Calculated properties

formula  space group  method  result
Ga₃TeSeS  #8  r2SCAN+D3(BJ)  unit cell volume (24 atoms) 617.7 Å³; volume per atom 25.74 Å³
ZrCuSiAs-type ZnLaAsO  #129  r2SCAN  unit cell volume (Z = 2) 152.2 Å³; volume per atom 19.03 Å³